Within B1WC, chalcopyrite magnesium silicon phosphide (-4.5% [110] uniaxial strain, lateral dimensions fixed) is found to have a calculated bandgap energy of 2.00 eV. In the lab, unstrained MgSiP2 (chalcopyrite, I-42d) shows a band gap of 2.03 eV. Within HSE06 hybrid DFT, Cs2YF5 (P4/mmm) is found to have a calculated bandgap energy of 8.19 eV. Al1 N5 Sb4 (No. 160) (cell parameters taken from In₄AlN₅) was studied in HSE06 hybrid DFT, where its calculated bandgap energy equals 0.00 eV. Bi3 La2 Rh4 Sb1 (No. 115) was studied in r2SCAN meta-GGA, where its calculated bandgap energy equals 0.00 eV.